crystal, symmetry, method, result
Sn2GePb, I-42d, SevenNet-0 (machine-learned potential), unit cell volume 569.9 Å³; number of formula units Z 4
Cd2SSe, R-3m, DFT (PBEsol), unit cell volume (hexagonal axes) 250.1 Å³; number of formula units Z 3; volume per atom 20.84 Å³
ZnCoTe2, P-4m2, r2SCAN+rVV10, unit cell volume 104.9 Å³; number of atoms in the cell 4
YCo3, R-3m, DFT (PBEsol), unit cell volume (hexagonal axes) 496.0 Å³; number of atoms in the cell 36; volume per atom 13.78 Å³
TaMo3, Immm, DFT (PBEsol), unit cell volume 126.6 Å³; number of formula units Z 2; volume per atom 15.82 Å³
GdGaAl2O6, R3, DFT (PBE), "unit cell volume (hexagonal axes, 30 atoms) 312.9 Å³"
C6H12N2O4, P-1, r2SCAN+D3(BJ), unit cell volume (24 atoms) 188.6 Å³; volume per atom 7.859 Å³
TiWNiAl, F-43m, optPBE-vdW, unit cell volume 232.6 Å³; number of atoms in the cell 16; volume per atom 14.54 Å³